Zr2BeB3 (P6/mmm)
functional: r2SCAN
unit-cell volume: 131.8 Å³
number of atoms in the cell: 12

AuAlTe₂ (I-42d, No. 122)
functional: r²SCAN+SOC
volume of the unit cell (16 atoms): 478.2 Å³

Tm₂Ni₄Ga₃ (Cmce, No. 64)
functional: r2SCAN
cell volume V (Z = 4): 540.7 Å³
volume per atom: 15.02 Å³

C10H8BF2N2 (P-1)
functional: PET-MAD-S 1.6+D3(BJ) (machine-learned potential)
conventional cell volume: 457.5 Å³
number of atoms in the cell: 46